{"compound": "orthorhombic ZrI₂Cl", "space_group": "Cmcm", "method": "r2SCAN+rVV10", "magnetization M [μ_B/atom]": 0.0}
{"compound": "monoclinic ordered GeAs₀.₇₅P₁.₂₅", "space_group": "Cm", "method": "r2SCAN+rVV10", "magnetization M [μ_B/atom]": 0.0}
{"compound": "monoclinic HgFe₁₂O₁₃Cl₁₂", "space_group": "Pm", "method": "r2SCAN+U", "magnetization M [μ_B/atom]": 0.0}
{"compound": "Mn2VS3", "space_group": "P63/mcm", "method": "r2SCAN+rVV10", "magnetization M [μ_B/atom]": 0.0}
{"compound": "CaB2C6", "space_group": "Amm2", "method": "r²SCAN", "magnetization M [μ_B/atom]": 0.0}
{"compound": "cubic PtIn₂Cl₆", "space_group": "Fm-3m", "method": "r2SCAN+rVV10", "magnetization M [μ_B/atom]": 0.0}
{"compound": "monoclinic CoB₂O₃F₂", "space_group": "Cm", "method": "r2SCAN+rVV10", "magnetization M [μ_B/atom]": 0.0}
{"compound": "Li2MnWO6", "space_group": "R3", "method": "r²SCAN", "remark": "the magnetic order is undecided", "magnetization M [μ_B/atom]": 0.3}